DFT results

When GaAsO4 (space group I-4) is calculated with DFT-r2SCAN, the theoretical density is 3.57 g/cm³, the formation energy ΔE_cp relative to the most competing phases is 15 meV/atom and the atomization energy per atom is 4.48 eV atom⁻¹. In experiments on GaAsO4 (hexagonal, P3121), the density is 4.2 g/cm³. We ran DFT-r2SCAN on Y2ZrN3 (space group Immm) and found that its theoretical density is 6.33 g/cm³, its formation energy ΔE_cp relative to the most competing phases is 14 meV/atom, its atomization energy per atom is 6.68 eV atom⁻¹ and its density of states at the Fermi energy is 0.19 per eV per atom. When monoclinic AuSbTe (space group C2/m, No. 12) is calculated with DFT-r2SCAN, the theoretical density is 9.34 g/cm³, the atomization energy per atom is 2.85 eV atom⁻¹ and the density of states at the Fermi energy is 0.29 per eV per atom. We ran DFT-r2SCAN on monoclinic K2MgCdBr6 (space group P21/c, No. 14) and found that its theoretical density is 3.90 g/cm³, its formation energy ΔE_cp relative to the most competing phases is 1 meV/atom and its atomization energy per atom is 2.89 eV atom⁻¹. When CsPbF3 (space group R3c) is calculated with r2SCAN+rVV10, the theoretical density is 6.15 g/cm³, the formation energy ΔE_cp relative to the most competing phases is 8 meV/atom and the atomization energy per atom is 4.05 eV atom⁻¹. Experiment gives CsPbF3 (Pm-3m) a density of 6 g/cm³. When trigonal CsBaLuI6 (space group P312, No. 149) is calculated with DFT-PBE, the theoretical density is 3.87 g/cm³ and the atomization energy per atom is 3.19 eV atom⁻¹. We ran DFT-r2SCAN on monoclinic TlCuFe2O4 (space group C2/m, No. 12) and found that its theoretical density is 5.70 g/cm³ and its atomization energy per atom is 4.57 eV atom⁻¹. When K7Au2O3I3 (space group Amm2) is calculated with DFT-r2SCAN, the theoretical density is 4.40 g/cm³, the formation energy ΔE_cp relative to the most competing phases is 14 meV/atom and the atomization energy per atom is 3.02 eV atom⁻¹. When C15 ScAl2 is calculated with DFT-r2SCAN, the theoretical density is 3.05 g/cm³, the atomization energy per atom is 4.27 eV atom⁻¹ and the density of states at the Fermi energy is 0.568 per eV per atom. Measurements on ScAl2 (Fd-3m) find a density of 3.017 g/cm³ (X-ray density). When monoclinic NaScSi2O6 (space group C2/c, No. 15) is calculated with DFT-r2SCAN, the theoretical density is 3.21 g/cm³, the formation energy ΔE_cp relative to the most competing phases is -32 meV/atom and the atomization energy per atom is 6.31 eV atom⁻¹. We ran DFT-r2SCAN on Nb3Ir4Sn4 (space group P-43m) and found that its theoretical density is 10.60 g/cm³, its formation energy ΔE_cp relative to the most competing phases is 306 meV/atom, its atomization energy per atom is 5.82 eV atom⁻¹ and its density of states at the Fermi energy is 0.88 per eV per atom. We ran DFT-PBE on orthorhombic Ba2YInS5 (space group Cmc21, No. 36) and found that its theoretical density is 4.30 g/cm³ and its atomization energy per atom is 4.59 eV atom⁻¹. When tetragonal SrAcCo2O6 (space group P4/mmm, No. 123) is calculated with DFT-r2SCAN, the theoretical density is 7.63 g/cm³, the formation energy ΔE_cp relative to the most competing phases is 34 meV/atom, the atomization energy per atom is 5.43 eV atom⁻¹ and the density of states at the Fermi energy is 0.31 per eV per atom. When EuBeF4 (space group I41/a) is calculated with DFT-r2SCAN, the theoretical density is 5.32 g/cm³, the formation energy ΔE_cp relative to the most competing phases is 7 meV/atom and the atomization energy per atom is 5.42 eV atom⁻¹. When monoclinic Ni2H3AsO6 (space group Cm, No. 8) is calculated with r2SCAN+rVV10, the theoretical density is 4.72 g/cm³, the formation energy ΔE_cp relative to the most competing phases is 4 meV/atom and the atomization energy per atom is 4.33 eV atom⁻¹. When cubic Cr3GeC (space group Pm-3m, No. 221) is calculated with DFT-r2SCAN, the theoretical density is 6.37 g/cm³, the formation energy ΔE_cp relative to the most competing phases is 97 meV/atom, the atomization energy per atom is 4.33 eV atom⁻¹ and the density of states at the Fermi energy is 0.50 per eV per atom. We ran DFT-r2SCAN on monoclinic SrTcN3 (space group C2/c, No. 15) and found that its theoretical density is 4.56 g/cm³ and its atomization energy per atom is 5.02 eV atom⁻¹. When orthorhombic Na5NiO4 (space group Pmmn, No. 59) is calculated with DFT-r2SCAN, the theoretical density is 2.85 g/cm³ and the atomization energy per atom is 3.51 eV atom⁻¹. We ran DFT-PBE on orthorhombic CsYSn2S6 (space group Cmcm, No. 63) and found that its theoretical density is 3.28 g/cm³ and its atomization energy per atom is 3.97 eV atom⁻¹. We ran r2SCAN+rVV10 on orthorhombic ZnC2H5Cl (space group Pmn21, No. 31) and found that its theoretical density is 2.23 g/cm³, its formation energy ΔE_cp relative to the most competing phases is 107 meV/atom and its atomization energy per atom is 3.65 eV atom⁻¹. We ran DFT-r2SCAN on trigonal CaGe2S2 (space group P-3m1, No. 164) and found that its theoretical density is 3.40 g/cm³, its formation energy ΔE_cp relative to the most competing phases is 34 meV/atom, its atomization energy per atom is 4.24 eV atom⁻¹ and its density of states at the Fermi energy is 0.01 per eV per atom. We ran DFT-r2SCAN on tetragonal Mg3Ag2H2 (space group I4/mmm, No. 139) and found that its theoretical density is 4.85 g/cm³, its formation energy ΔE_cp relative to the most competing phases is 90 meV/atom, its atomization energy per atom is 2.36 eV atom⁻¹ and its density of states at the Fermi energy is 0.18 per eV per atom. When CaFeVO4 (space group Pnma) is calculated with r2SCAN+U, the theoretical density is 3.99 g/cm³. We ran DFT-r2SCAN on tetragonal V4W3Re5 (space group P4/mmm, No. 123) and found that its theoretical density is 16.16 g/cm³, its formation energy ΔE_cp relative to the most competing phases is 18 meV/atom, its atomization energy per atom is 6.97 eV atom⁻¹ and its density of states at the Fermi energy is 0.41 per eV per atom.